{"compound": "TlCoHfS3", "space_group": "P2_1/m, No. 11", "method": "r2SCAN meta-GGA", "electron effective mass [m_e]": 1.20}
{"compound": "YInBr4", "space_group": "C2/m, No. 12", "method": "r²SCAN+rVV10", "electron effective mass [m_e]": 0.96}
{"compound": "InGaTe2S", "space_group": "Cm", "method": "EV93", "electron effective mass [m_e]": 0.20}
{"compound": "CaNiSiO4·H2O", "space_group": "Cc, No. 9", "method": "r²SCAN+U", "electron effective mass [m_e]": 20.00}